First-principles data

Within r2SCAN, monoclinic Zr3MoN5 (C2/m) is found to have a ρ of 6.86 g/cm3, a formation energy with respect to competing phases of 95 meV per atom, a cohesion energy of 6.62 eV per atom and a N(E_F) of 0.06 per eV per atom.
trigonal Cr3SBr4Cl3 (P3m1) was studied in r2SCAN+U+rVV10, where its layer thickness between outermost atomic planes equals 2.84 Å, its relaxation strain of the exfoliated layer equals 0.0 %, its bulk interlayer spacing equals 5.90 Å and its shortest interlayer contact equals 3.64 Å.
Within r2SCAN with HSE06 band edges, a Li-on-Ca substitution in orthorhombic Ca2BiO2(AsO4) (Cmc21) (in the growth limit that most favours this defect) (remark: further charges may be stable) is found to have an E_form (E_F at midgap) of 0.27 eV.
Within r2SCAN+rVV10, monoclinic PaOBr (C2/m) is found to have an energy above the ground-state hull of 11 meV per atom, a cohesion energy of 6.39 eV per atom, a ρ of 8.16 g/cm3 and a formation energy E_f calculated with spin–orbit coupling (SOC) of -2.658 eV per atom.
Within r2SCAN, monoclinic Fe3Pd2Pt2 (C2/m) is found to have a nearest-neighbour Fe–Pt distance of 2.61 Å and a nearest-neighbour Fe–Pd distance of 2.64 Å.
orthorhombic ZnSnAsP (I212121) (300 K) was studied in r2SCAN, where its frequency at 50% cumulative lattice thermal conductivity for 100 nm grains equals 61 1/cm and its frequency at 90% cumulative lattice thermal conductivity for 100 nm grains equals 119 1/cm.
tetragonal Ru2ZrGa (P4/mmm) was studied in r2SCAN, where its interband imaginary permittivity ε″ at 3 eV equals 22 and its interband imaginary permittivity ε″ at 5 eV equals 13.
hexagonal YSi2 (P6/mmm) (shear strain of +2.25% between the [1-100] and [11-20] directions) was studied in r2SCAN, where its average nearest-neighbor distance equals 2.587 Å, its shortest Y nearest-neighbour distance equals 3.059 Å and its longest Y bond length in the first coordination shell equals 3.110 Å.
CuHg2InS4 (I-4) was studied in the study of doping limits (r2SCAN, against HSE06's band edges), where its CBM energy minus n-type Fermi-level pinning energy equals -0.28 eV and its Fermi-level limit for hole doping, measured upward from the top of the valence band equals 0.46 eV.
Within r2SCAN+rVV10, monoclinic Tl2ScSbTe4 (P2/m) is found to have a bulk modulus B of 38 GPa.
Within r2SCAN+rVV10, tetragonal Ba4AgZn (P4/mmm) is found to have a nearest-neighbour Ba–Zn distance of 3.47 Å and a nearest-neighbour Ba–Ag distance of 3.48 Å.
Within r2SCAN+rVV10, a-Ba–Zn–Si–O (20.2 at.% Ba, 14.3 at.% Zn, 10.3 at.% Si and 55.2 at.% O) (remark: a learned potential made the glass) is found to have an average Ba Born effective charge Z* of 2.66 e, an average O Born effective charge Z* of -2.02 e, an average Si Born effective charge Z* of 2.99 e and an average Zn Born effective charge Z* of 1.87 e.
tetragonal TiMn2Al5 (I4/mmm) was studied in r2SCAN, where its nearest-neighbour Mn–Al distance equals 2.57 Å and its nearest-neighbour Ti–Al distance equals 2.75 Å.
ZrO(SeO3) (Pnma) was studied in r2SCAN+D4 (remark: without LO-TO splitting), where its maximum zone-center phonon frequency (no LO-TO splitting) equals 964 1/cm.
Within derived from a search for surface states (r2SCAN+rVV10), orthorhombic PbI2 (Pnnm) (remark: may differ on a face or cut of like energy) is found to have a surface band gap as a percentage of the bulk gap at the semi-local level of 95 %.
β-Al0.75In0.25GaO3/β-Al0.5Ga1.5O3 on β-Al0.75In0.25GaO3(001) was studied in a dielectric-dependent hybrid + spin-orbit coupling, where its conduction band offset ΔE_c (positive if lower in the first layer) equals -0.054 eV, its calculated bandgap of the first layer equals 5.496 eV and its calculated bandgap of the second layer equals 5.388 eV.